Calculated properties

r2SCAN meta-GGA gives Mn2 Si2 Y1 (001) [I4/mmm, no. 139] (a half-occupied layer of Y termination above Si) a tensile surface stress averaged over directions of 0.5 N/m.
r2SCAN meta-GGA gives the (110) surface of Ge3O4 [P42/mbc] (ending in Ge over O) a tensile surface stress averaged over directions of -0.8 N/m.
r²SCAN+rVV10 gives Ag1 Cu1 Te3 Zr1 (100) [C2/m, no. 12] (Cu termination above Te) a tensile surface stress averaged over directions of -0.3 N/m.
r2SCAN meta-GGA predicts that Eu1 K1 O3 Pd1 (100) [C2/m, no. 12] (O termination above EuO) has a tensile surface stress averaged over directions of 1.3 N/m.
r2SCAN meta-GGA predicts that Ba1 In2 Rh1 (100) [Cmcm, no. 63] (Ba1 In2 Rh1 termination above Ba1 In2 Rh1) has a tensile surface stress averaged over directions of 0.6 N/m.
r2SCAN meta-GGA predicts that the (100) surface of YMoB4 [Pbam] (ending in B (out of YMoB) over B, YMo (out of YMoB), B, B, B, B, YMoB, B, B, YMoB and B) has a tensile surface stress averaged over directions of 0.8 N/m.
r2SCAN meta-GGA gives hcp Dy (10-10) [P6_3/mmc, no. 194] (Dy termination above Dy) a tensile surface stress averaged over directions of 0.8 N/m.
r2SCAN meta-GGA gives Ba4 Ir2 O9 (10-10) [P-3m1, no. 164] (a half-occupied layer of O termination above O) a tensile surface stress averaged over directions of 0.9 N/m.
r²SCAN+U predicts that Cr1 O1 (110) [Cccm, no. 66] (a half-occupied layer of Cr termination above CrO2) has a tensile surface stress averaged over directions of 0.6 N/m.
r2SCAN meta-GGA gives the (100) surface of CaTaO2N [Pmc21] (ending in half a plane of CaO over O) a tensile surface stress averaged over directions of -1.2 N/m.
r2SCAN meta-GGA gives Cu1 In1 Ti1 (110) [Cmcm, no. 63] (In termination above Cu) a tensile surface stress averaged over directions of 1.6 N/m.
r²SCAN+rVV10 gives Ag2 Ba1 Te2 (210) [Pnma, no. 62] (Te termination above Te and Ba) a tensile surface stress averaged over directions of 0.1 N/m.
r2SCAN meta-GGA gives Ba1 Pt1 Si1 (110) [P2_13, no. 198] (Ba termination above Ba1 Pt1 Si1) a tensile surface stress averaged over directions of 0.3 N/m.
r2SCAN meta-GGA predicts that Ba1 Pt1 (10-11) [P6_3/mmc, no. 194] (a half-occupied layer of Pt termination above Ba) has a tensile surface stress averaged over directions of 0.1 N/m.
r2SCAN meta-GGA predicts that Co1 In2 (001) [P-1, no. 2] (In termination above Co1 In2) has a tensile surface stress averaged over directions of 0.5 N/m.
r2SCAN meta-GGA gives Al1 Sc2 (10-10) [P6_3/mmc, no. 194] (a half-occupied layer of Sc termination above ScAl) a tensile surface stress averaged over directions of 0.7 N/m.